First-principles data

According to HSE06, TlCu2O2 [#74] has a calculated smallest direct band-gap energy Eg,dir of 2.42 eV and a calculated Eg (with SOC) of 2.06 eV. At the r2SCAN + SOC level, FeTaO4 [Cmmm] shows a magnetocrystalline anisotropy energy per unit volume of 0.31 MJ/m³ and a magneto-crystalline anisotropy energy E_MCA of 0.13 meV per magnetic atom. At the r2SCAN level, LaZnGa2 [#63] shows an electronic DOS at the Fermi energy of 0.38 per eV per atom. At the r2SCAN level, LaRh6SiAs3 [#187] shows an electronic DOS at the Fermi energy of 0.48 per eV per atom. At the r2SCAN level, a (11-1)-oriented surface of TiIr2 [#12] shows a γ_surf of 2.74 J/m^2. According to r2SCAN, YTi2CoIr [#107] has an ε1 at 633 nm of 3.7 and an ε2 at 633 nm of 19. According to r2SCAN+rVV10, Tb3NTe3 [#14] has a hole mass mh at 11 degrees from [101] of 0.23 m_0, a hole mass mh at 7 degrees from [10−1] of 0.76 m_0 and a b-axis hole effective mass of 1.0 m_0. According to r2SCAN, Nb2Cr3Ir [#194] has an average net Bader charge per Nb atom of 0.93 e, an average net Bader charge per Cr atom of 0.08 e and an average net Bader charge per Ir atom of -2.10 e. At the r2SCAN level, EuPdGe3 [#107] shows an enthalpy of formation of -0.60 eV per atom. At the r2SCAN level, zircon-type lutetium orthovanadate [#141] (absolute temperature 600 K) shows a cubic anharmonicity of the forces at classical thermal amplitudes as a percentage of the harmonic term of 19, a percentage share of four-phonon interactions in the scattering of heat-conducting phonons of 13 and a tunnelling contribution as a percentage of thermal conductivity of 14. According to rVV10, a neutral Pb vacancy (site 1 of 5) in Pb5SnS5Te [Cm] (36-atom cell, from the pure elements) has an energy of formation of 2.14 eV. At the isotropic Eliashberg theory in r2SCAN level, Sc3ZrN3 [#8] (spin-orbit: if heavy) shows a superconducting critical temperature Tc (isotropic Migdal–Eliashberg, r2SCAN, with any spin–orbit coupling correction) of 0.0 K. At the r2SCAN+U+rVV10 level, KMoH2Br8 [#2] shows a minimum H–Br interatomic distance of 1.46 Å, a minimum Mo–Br interatomic distance of 2.50 Å and a minimum K–Br interatomic distance of 3.28 Å. According to r2SCAN+rVV10 with HSE06 band edges, the hexagonal TaSi2 (10-10)/cubic SrTe (100) contact (remark: this method failed a lab check: a barrier's change between two metals on one substrate) has an n-type Schottky barrier of 0.64 eV and a p-type Schottky barrier of 1.55 eV. At the r2SCAN+rVV10 level, glassy B0.69Mg0.31O1.34 (remark: a learned potential made the glass) shows a mass density (ρ) of 2.342 g/cc, a Young modulus of 68.653 GPa, a mean cationic coordination number ⟨CN⟩ of 3.766, an average bond length of 1.667 Å and an energy of formation ΔEf of -2.660 eV per atom. At the r2SCAN level, PtCuAu [#107] shows a Drude plasma energy ħΩ_p of 7.07 eV, a Fermi-surface rms average of vF of 8.59 ×10⁵ m/s, an electrical resistivity times electron MFP of 8.62 ×10⁻¹⁶ Ω m², a minimum plasma frequency of 6.71 eV, a largest intraband plasma frequency of 7.25 eV and a resistivity × MFP along the best axis of 7.84 ×10⁻¹⁶ Ω m². At the HSE06 level, a Cu interstitial (Cu_i) in molybdenum trioxide-II [#11] shows a zero-phonon energy for hole capture at a centre of charge +1 of 2.12 eV, a relaxation energy for hole capture in charge state +1 of 1.11 eV, a PL peak position for radiative hole capture by the +1 charge state of 1.01 eV and an emission FWHM at 300 K for hole capture in charge state +1 of 0.69 eV. According to r2SCAN+rVV10 with HSE06 band edges, a vanadium substitutional on Mg in ordered Mg0.5Zn0.5Se [#26] has a number of unpaired electrons in the +1 charge state of 2 and a number of unpaired electrons in the 0 charge state of 3. At the r2SCAN + SOC level, VPd8 [#139] shows a magnetocrystalline anisotropy energy per unit volume of 0.12 MJ/m³ and a magneto-crystalline anisotropy energy E_MCA of 0.099 meV per magnetic atom. At the PBEsol level, LiSr2CuSb2 [#187] shows an enthalpy of formation of -0.82 eV per atom. According to r2SCAN with HSE06 band edges, a Co substitutional on Mg (Co_Mg) in Mg3WN4 [#31] (Wyckoff position 4b at (0.25, 0.33, 0.5)) has a zero-phonon line for electron capture in charge state +1 of 3.40 eV, a Franck–Condon relaxation energy on electron trapping by the +1 charge state of 0.48 eV, an average phonon energy for electron capture in charge state +1 of 82 meV, a lower bound on the electron–phonon coupling strength (Huang–Rhys S) for electron capture at defect charge +1 of 5.9, a classical electron capture barrier for charge state +1 of 4.42 eV and a peak photon energy emitted if electron capture by the +1 charge state is radiative of 2.92 eV. At the r2SCAN+D4 level, LaZrRh [#129] shows a calculated density of 7.52 g/cc, a formation energy ΔEcp relative to the most competing phases of -17 meV atom⁻¹ and a density of states at the Fermi energy of 0.96 per eV per atom. At the r2SCAN+rVV10 level, La3AsN [#12] shows a La 5d contribution to N(EF) in states per eV per La atom of 0.58, a La 4f contribution to N(EF) in states per eV per La atom of 0.057, an As 4s contribution to N(EF) in states per eV per As atom of 0.006, an As 4p contribution to N(EF) in states per eV per As atom of 0.068 and a N 2p contribution to N(EF) in states per eV per N atom of 0.045. At the r2SCAN level, Ca4HoO(BO3)3 [Cm] (at 300 K) shows a κ_lat of 1.7 W/m-K, a lattice contribution to the thermal conductivity with 100 nm grains of 1.5 W/m-K, a phonon thermal diffusivity Dph of 0.72 mm²/s and a heat capacity at constant volume (Cv) of 2.32 MJ/(m³ K).